According to GW (G0W0@r2SCAN), AgTeO3 (space group P2_1/m) has a calculated band gap of 2.86 eV.
At the PBE0 level, Li4Mn(O2)3 (space group R3c) shows a calculated band gap of 4.00 eV.
According to HSE06, YCuAg (space group Cmcm) has a calculated band gap of 0.00 eV.
According to N12, HgZn3S3Te (space group R3m) (+0.8% strain applied along the [1-100] axis) has a calculated band gap of 0.00 eV.
At the HSE06 level, Sr3Lu2Si3O12 (space group Ia-3d) shows a calculated band gap of 5.21 eV.
At the r2SCANh level, BiCu15CdZn8Ge7S32 (space group P-4) shows a calculated band gap of 1.28 eV.
According to TPSS, Cd2Hg2SSeTe2 (space group Cmm2) has a calculated band gap of 0.00 eV.
According to HSE06, LaZn3Ga (space group I4mm) has a calculated band gap of 0.00 eV.
According to LDA, YIn2AlN4 (space group I-4) (using the ScIn2AlN4 cell parameters) has a calculated band gap of 1.48 eV.
At the r2SCAN+rVV10+SOC level, LaLuCo2Si2 (space group Imma) (+1.2% uniaxial strain along [100]) shows a calculated band gap of 0.00 eV.
At the HSE06 level, Rb2Li2GeO4 (space group P-1) shows a calculated band gap of 5.29 eV.
According to HSE06, Na2Zn2O3 (space group P4_12_12) has a calculated band gap of 2.96 eV.